Formula	Space group	Case	Functional	Result
SnGe3	R-3m, No. 166	+3% uniaxial strain along [11-20], other dimensions held	r²SCAN	mean distance to the closest neighbouring atom 2.506 angstrom; shortest bond length from Ge to its first coordination sphere 2.469 angstrom; maximum distance from Ge to its first-shell neighbors 2.630 angstrom
TaFeGe	P-62m	(10-10) surface, 16.1 Å film	GGA-PBEsol	mean distance to the closest neighbouring atom 2.453 angstrom; distance between the top and bottom atomic planes of the slab 14.92 angstrom; separation of the closest pair of atoms 2.303 angstrom
Sr2Au2NiO2Se2	I4/mmm, No. 139	on the lattice of Sr2Ag2NiO2Se2	GGA-PBEsol	mean distance to the closest neighbouring atom 2.477 angstrom; mean bond length between the Au site and its 8 nearest neighbours 2.800 angstrom
Ru3Co2	I4/mmm, No. 139	+2.4% uniaxial strain along [001], other dimensions held	GGA-PBEsol	mean distance to the closest neighbouring atom 2.541 angstrom; shortest bond length from Co to its first coordination sphere 2.468 angstrom; maximum distance from Co to its first-shell neighbors 2.615 angstrom
In2Al2NAs3	Pmm2, No. 25	on the lattice of In2Al2NP3	r²SCAN	mean distance to the closest neighbouring atom 2.197 angstrom; mean bond length between the As site and its 4 nearest neighbours 2.467 angstrom
Ta2Ir2AlSb	I-42d	(110) surface, 8.6 Å film	r²SCAN	mean distance to the closest neighbouring atom 2.553 angstrom; distance between the top and bottom atomic planes of the slab 7.049 angstrom; separation of the closest pair of atoms 2.488 angstrom
AlZr4InC2	P-6m2, No. 187	on the lattice of MgZr4InC2	r²SCAN	mean distance to the closest neighbouring atom 2.542 angstrom; mean bond length between the Al site and its 12 nearest neighbours 3.260 angstrom
RhNi4Cu4(001)	I4/mmm, No. 139	7.0 Å film	GGA-PBEsol	mean distance to the closest neighbouring atom 2.450 angstrom; distance between the top and bottom atomic planes of the slab 5.246 angstrom; separation of the closest pair of atoms 2.431 angstrom